| crystal | space group | functional | result | measured |
|---|---|---|---|---|
| GaBa₃As₃ | Pnma | r2SCAN+rVV10 shifted to the HSE06 gap | refractive index for 589 nm light polarised parallel to the a-axis 3.51; refractive index along the b axis at 589 nm 3.78; refractive index nc at 589 nm 3.47 | - |
| CsZnScF6 | Imma | r2SCAN shifted to the HSE06 gap | refractive index for 589 nm light polarised parallel to the a-axis 1.49; refractive index along the b axis at 589 nm 1.47; refractive index nc at 589 nm 1.48 | - |
| Sc₅RbSe₈ | C2/m | r2SCAN+rVV10 shifted to the HSE06 gap | refractive index at 589 nm at 14° to the c axis 2.90; real part of the refractive index at 589 nm with the electric field 28° off the a axis 3.01; refractive index along the b axis at 589 nm 3.12 | - |
| zirconium(IV) sulfide | I4/m | r2SCAN+rVV10 shifted to the HSE06 gap | refractive index at 589 nm (E ⊥ c) 3.15; refractive index nc at 589 nm 3.47 | ZrS2 (P-3m1): refractive index 3.14 (in the basal plane), refractive index 1.74 (along c) |
| PbCaBr₄ | C2/m | r2SCAN+rVV10 shifted to the HSE06 gap | refractive index at 589 nm nearly parallel to a* 2.01; refractive index along the b axis at 589 nm 2.09; refractive index at 589 nm at 8° to the c axis 2.11 | - |
| BaBr₂·2H₂O | C2/c | r2SCAN shifted to the HSE06 gap | refractive index nc at 589 nm 1.76; refractive index along the b axis at 589 nm 1.77; refractive index at 589 nm normal to the bc plane 1.79 | refractive index 1.7266 (monoclinic) |
| InTlAs₂O₇ | P1̄ | r2SCAN shifted to the HSE06 gap | n (λ = 589 nm, E at 43° to b) 1.86; real part of the refractive index at 589 nm with the electric field 36° off the a axis 1.87; refractive index at 589 nm at 53° to the c axis 1.87 | - |
| SnZrSe₃S | Pmn2₁ | r2SCAN+rVV10 shifted to the HSE06 gap | refractive index for 589 nm light polarised parallel to the a-axis 4.48; refractive index along the b axis at 589 nm 3.64; refractive index nc at 589 nm 3.03 | - |
| In₃AgK₂F₁₂ | R3̄m | r2SCAN shifted to the HSE06 gap | refractive index at 589 nm (E ⊥ c) 1.44; refractive index nc at 589 nm 1.46 | - |
| InMnLaSe₃ | Pnma | r2SCAN+rVV10 shifted to the HSE06 gap | refractive index for 589 nm light polarised parallel to the a-axis 3.47; refractive index along the b axis at 589 nm 3.46; refractive index nc at 589 nm 3.72 | - |
| C₂H₆ClN₅ | P2₁2₁2₁ | r2SCAN+rVV10 shifted to the HSE06 gap | refractive index for 589 nm light polarised parallel to the a-axis 1.67; refractive index along the b axis at 589 nm 1.69; refractive index nc at 589 nm 1.64 | - |
| SnSc₃K₃S₈ | R3̄m | r2SCAN shifted to the HSE06 gap | refractive index at 589 nm (E ⊥ c) 2.52; refractive index nc at 589 nm 2.28 | - |
| Mo₂WS₆ | P3m1 | r2SCAN+rVV10 shifted to the HSE06 gap | refractive index at 589 nm (E ⊥ c) 4.71; refractive index nc at 589 nm 3.00 | - |
| C10H10N4 | P-1 | r2SCAN+rVV10 shifted to the HSE06 gap | real part of the refractive index at 589 nm with the electric field 30° off the a axis 1.52; n (λ = 589 nm, E at 49° to b) 1.89; refractive index at 589 nm at 32° to the c axis 2.20 | - |
| KMgVO4 | R-3 | r2SCAN shifted to the HSE06 gap | refractive index at 589 nm (E ⊥ c) 1.79; refractive index nc at 589 nm 1.83 | - |
| InNb(PO4)2 | C2/m | r2SCAN shifted to the HSE06 gap | refractive index along the b axis at 589 nm 1.93; real part of the refractive index at 589 nm with the electric field 17° off the a axis 1.95; refractive index at 589 nm at 19° to the c axis 2.02 | - |